Simulation summary

With r2SCAN, we obtain for gray antimony (Sb) (0.5 GPa) a Drude plasma energy (mean over directions) of 2.488 eV, a Drude plasma energy (in the basal plane) of 2.846 eV, a Drude plasma energy (along c) of 1.542 eV, a resistivity times mean free path, ρλ (mean over directions) of 80.20 10⁻¹⁶ Ω m², a resistivity times mean free path, ρλ (in the basal plane) of 63.09 10⁻¹⁶ Ω m² and a resistivity times mean free path, ρλ (along c) of 175.2 10⁻¹⁶ Ω m².